## Zn2BiCsBr8 [No. 148]
r2SCAN+rVV10 results
density of states effective mass for electrons: 1.1 m_0
300 K effective density of conduction-band states NC: 2.9e+19 cm^-3
ΔE to next CB: 0.24 eV
hole mass: 6.3 m_0
DOS effective mass m*_DOS (holes): 9.1 m_0
NV (300 K): 6.9e+20 cm^-3

## NbLi5O5 [No. 12]
r2SCAN results
density of states effective mass for electrons: 2.0 m_0
300 K effective density of conduction-band states NC: 7.1e+19 cm^-3
ΔE to next CB: 0.05 eV
hole mass: 1.9 m_0
DOS effective mass m*_DOS (holes): 6.6 m_0
NV (300 K): 4.3e+20 cm^-3

## BiSrNa [No. 189]
r2SCAN+rVV10 results
density of states effective mass for electrons: 0.090 m_0
300 K effective density of conduction-band states NC: 6.8e+17 cm^-3
ΔE to next CB: 0.54 eV
hole mass: 0.42 m_0
DOS effective mass m*_DOS (holes): 0.62 m_0
NV (300 K): 1.2e+19 cm^-3

## InCuRbBr6 [No. 1]
r2SCAN+rVV10 results
density of states effective mass for electrons: 10 m_0
300 K effective density of conduction-band states NC: 8.4e+20 cm^-3
separation between the lowest conduction band and the next one of the same spin: 1.65 eV
hole mass: 10 m_0
DOS effective mass m*_DOS (holes): 7.1 m_0
NV (300 K): 4.7e+20 cm^-3

## IrLa2O6 [No. 14]
r2SCAN results
density of states effective mass for electrons: 3.3 m_0
300 K effective density of conduction-band states NC: 1.5e+20 cm^-3
separation between the lowest conduction band and the next one of the same spin: 0.09 eV
hole mass: 8.7 m_0
DOS effective mass m*_DOS (holes): 11 m_0
NV (300 K): 9.3e+20 cm^-3

## Li3In2P3O12 [No. 148]
r2SCAN results
density of states effective mass for electrons: 0.57 m_0
300 K effective density of conduction-band states NC: 1.1e+19 cm^-3
ΔE to next CB: 1.15 eV
hole mass: 10 m_0
DOS effective mass m*_DOS (holes): 15 m_0
NV (300 K): 1.4e+21 cm^-3

## Tl3PaPu3Se8 [R-3m]
r2SCAN+rVV10 results
density of states effective mass for electrons: 15 m_0
300 K effective density of conduction-band states NC: 1.5e+21 cm^-3
separation between the lowest conduction band and the next one of the same spin: 0.01 eV
hole mass: 37 m_0
DOS effective mass m*_DOS (holes): 8.7 m_0
NV (300 K): 6.4e+20 cm^-3

## Sn2In2Te5 [No. 12]
r2SCAN+rVV10 results
density of states effective mass for electrons: 0.93 m_0
300 K effective density of conduction-band states NC: 2.3e+19 cm^-3
ΔE to next CB: 0.65 eV
hole mass: 0.34 m_0
DOS effective mass m*_DOS (holes): 0.42 m_0
NV (300 K): 6.9e+18 cm^-3

## Cs3OCl [Pnma]
r2SCAN+rVV10 results
density of states effective mass for electrons: 0.38 m_0
300 K effective density of conduction-band states NC: 5.9e+18 cm^-3
ΔE to next CB: 0.19 eV
hole mass: 10 m_0
DOS effective mass m*_DOS (holes): 18 m_0
NV (300 K): 1.8e+21 cm^-3

## Cs3Ba4C3O9F5 [No. 186]
r2SCAN results
density of states effective mass for electrons: 1.6 m_0
300 K effective density of conduction-band states NC: 4.9e+19 cm^-3
ΔE to next CB: 0.11 eV
DOS effective mass m*_DOS (holes): 29 m_0
NV (300 K): 4e+21 cm^-3
energy offset between the first and second valence bands: 0.00 eV

## RhPdF6 [No. 14]
r2SCAN results
density of states effective mass for electrons: 10 m_0
300 K effective density of conduction-band states NC: 8.4e+20 cm^-3
separation between the lowest conduction band and the next one of the same spin: 0.51 eV
hole mass: 5.7 m_0
DOS effective mass m*_DOS (holes): 8.0 m_0
NV (300 K): 5.7e+20 cm^-3

## SnHoRbBr6 [No. 149]
r2SCAN+rVV10 results
density of states effective mass for electrons: 2.0 m_0
300 K effective density of conduction-band states NC: 7.3e+19 cm^-3
ΔE to next CB: 0.16 eV
hole mass: 5.1 m_0
DOS effective mass m*_DOS (holes): 5.7 m_0
NV (300 K): 3.4e+20 cm^-3

## Tm2Na2B2TeO10 [No. 14]
r2SCAN results
density of states effective mass for electrons: 0.69 m_0
300 K effective density of conduction-band states NC: 1.4e+19 cm^-3
ΔE to next CB: 0.64 eV
hole mass: 13 m_0
DOS effective mass m*_DOS (holes): 18 m_0
NV (300 K): 1.9e+21 cm^-3

## Fe2TlRbI8 [No. 12]
r2SCAN+U+rVV10 results
density of states effective mass for electrons: 8.3 m_0
300 K effective density of conduction-band states NC: 6e+20 cm^-3
separation between the lowest conduction band and the next one of the same spin: 0.00 eV
hole mass: 3.0 m_0
DOS effective mass m*_DOS (holes): 5.2 m_0
NV (300 K): 3e+20 cm^-3

## CuNa2Rb3P2 [No. 194]
r2SCAN+rVV10 results
density of states effective mass for electrons: 0.28 m_0
300 K effective density of conduction-band states NC: 3.7e+18 cm^-3
ΔE to next CB: 0.54 eV
hole mass: 2.4 m_0
DOS effective mass m*_DOS (holes): 4.2 m_0
NV (300 K): 2.2e+20 cm^-3

## BiS2H [No. 62]
r2SCAN+rVV10 results
density of states effective mass for electrons: 1.2 m_0
300 K effective density of conduction-band states NC: 3.5e+19 cm^-3
ΔE to next CB: 0.16 eV
hole mass: 0.83 m_0
DOS effective mass m*_DOS (holes): 2.2 m_0
NV (300 K): 8.3e+19 cm^-3